Within r2SCAN+rVV10, Cu3Ga3Te4Se2 (space group No. 5) is found to have an elastic constant C44 of 39.9 GPa, an elastic constant C55 of 37.1 GPa, an elastic constant C66 of 39.8 GPa, an elastic constant C15 of -6.5 GPa, an elastic constant C25 of 0.4 GPa and an elastic constant C35 of 5.8 GPa.

La2SnSe5 (space group Pbam) was studied in r2SCAN+rVV10, where its elastic constant C11 equals 94.2 GPa, its elastic constant C12 equals 42.6 GPa, its elastic constant C13 equals 58.2 GPa, its elastic constant C22 equals 114 GPa, its elastic constant C23 equals 55.2 GPa and its elastic constant C33 equals 124 GPa.

Within r2SCAN+rVV10, defect chalcopyrite cadmium aluminum selenide is found to have an elastic constant C11 of 59.3 GPa, an elastic constant C12 of 26.8 GPa, an elastic constant C13 of 35.1 GPa, an elastic constant C33 of 56.9 GPa, an elastic constant C44 of 32.5 GPa and an elastic constant C66 of 27.2 GPa.

La7Rh5 (space group No. 12) was studied in r2SCAN, where its elastic constant C46 equals 0.9 GPa.

ZrWAl (space group No. 74) was studied in r2SCAN, where its elastic constant C11 equals 315 GPa, its elastic constant C12 equals 93.2 GPa, its elastic constant C13 equals 115 GPa, its elastic constant C22 equals 266 GPa, its elastic constant C23 equals 125 GPa and its elastic constant C33 equals 257 GPa.

dithallium pentasulfide (space group No. 19) was studied in r2SCAN+rVV10 and r2SCAN, where its elastic constant C44 equals 6.2 GPa, its elastic constant C55 equals 7.3 GPa and its elastic constant C66 equals 6.3 GPa.

Within r2SCAN, AgAl5S8 (space group No. 216) is found to have an elastic constant C11 of 118 GPa, an elastic constant C12 of 78.9 GPa and an elastic constant C44 of 55.5 GPa.

rhombohedral K2LiAlF6 (space group R-3m) was studied in r2SCAN, where its elastic constant C11 equals 96.2 GPa, its elastic constant C12 equals 31.8 GPa, its elastic constant C13 equals 25.0 GPa, its elastic constant C33 equals 114 GPa, its elastic constant C44 equals 26.2 GPa and its elastic constant C14 equals 0.3 GPa.